Task: estimate the r2SCAN+rVV10 result for AlPtBa (No. 129).
Answer: resistivity times mean free path along worst axis 56.1 ×10⁻¹⁶ Ω m²